Simulation summary

DFT-PBEsol run on Ag3Al5 (Amm2) finished: cell volume (16 atoms) = 260.0 Å³, volume per atom = 16.25 Å³
SCAN run on Na3ClBr2 (No. 164) finished: cell volume = 147.2 Å³, number of formula units Z = 1
PET-OMat-S (machine-learned potential) run on Ti4Si3Ge (Fmmm) finished: cell volume = 481.6 Å³, number of atoms in the cell = 32
DFT (LDA) run on InN (indium nitride) (No. 187) finished: cell volume (2 atoms) = 25.43 Å³
DFT (r2SCAN) run on ZrOsAs (No. 189) finished: cell volume (9 atoms) = 148.8 Å³
DFT-PBEsol run on BaSrMgWO6 (No. 216) finished: cell volume (40 atoms) = 510.1 Å³, volume per atom = 12.75 Å³
optB86b-vdW run on In3P2Sb (No. 139) finished: cell volume = 282.8 Å³, number of formula units Z = 2
DFT (r2SCAN) run on TaNbSiGe (Pmm2) finished: cell volume (4 atoms) = 65.68 Å³
DFT (r2SCAN) run on MnCo4MgAl2 (No. 47) (remark: doubtful) finished: cell volume = 96.40 Å³, number of atoms in the cell = 8
r2SCAN+rVV10 run on Bi3SbTe2 (No. 156) finished: cell volume = 615.8 Å³, number of atoms in the cell = 18
r2SCAN+rVV10 run on Ho2RhCu (No. 11) finished: cell volume (8 atoms) = 163.5 Å³
DFT-PBEsol run on Ti4PbSn (No. 187) finished: cell volume (Z = 1) = 108.5 Å³
HISS+SOC run on MoPtGa (No. 65) (remark: doubtful: it relaxed to a cell whose proportions differ from the given one's by over 8%) finished: cell volume = 179.2 Å³, number of formula units Z = 4
DFT (r2SCAN) run on Cu3V2O8 (copper(II) orthovanadate) (No. 14) finished: cell volume (Z = 2) = 298.5 Å³
rev-vdW-DF2 run on Al2B2Sb3As (No. 8) finished: cell volume = 356.9 Å³, number of formula units Z = 2
optB86b-vdW run on SnO (tin monoxide) (No. 26) finished: cell volume (8 atoms) = 152.2 Å³, volume per atom = 19.02 Å³